Simulation summary

Te in I422, No. 97 was studied in diffusion Monte Carlo on cohesion (with LDA's fixed nodes, against r2SCAN+rVV10), where its diffusion Monte Carlo correction to the cohesive energy equals -0.10 eV/atom.